Simulation summary

Formula  Symmetry  Functional  Volume of the unit cell [Å³]  Number of formula units Z  Volume per atom [Å³]
Rb2SeCl4  I4/mmm  r2SCAN+rVV10  446.5  2  31.89